Simulation summary

formula  space group  theory  total spin moment [μB/formula unit]
RuAgCaF6  No. 102  r²SCAN  1.00
Co6W6Si  No. 166  r²SCAN  0.00